compound, symmetry, case, functional, result
SrAu₂, P6/mmm, -, r2SCAN meta-GGA, density of states N(E) averaged over approximately E_F ± 0.2 eV 0.294 states/eV per atom; mean carrier speed at the Fermi energy 8.490 10⁵ m/s; arithmetic mean of the Voigt and Reuss shear moduli 18.28 GPa; Young's modulus (Voigt–Reuss–Hill average) 49.67 GPa; C11 112.2 GPa; C12 86.74 GPa
FeB-type TiSi, Pnma, [001]–[010] shear strain: +6.75%, AM05, density of states N(E) averaged over approximately E_F ± 0.2 eV 0.325 states/eV per atom